Within r²SCAN, AgCd2InS4 (space group I-42m) is found to have a Fröhlich binding energy for holes of 34 meV and a Fröhlich polaron binding energy E_p (electron) of 16 meV. Within r²SCAN, olivine-type Mg2SiSe4 is found to have a Fröhlich binding energy for holes of 56 meV and a Fröhlich polaron binding energy E_p (electron) of 42 meV. Within r²SCAN, MgCdTe2 (space group R3m) is found to have a Fröhlich binding energy for holes of 23 meV and a Fröhlich polaron binding energy E_p (electron) of 11 meV.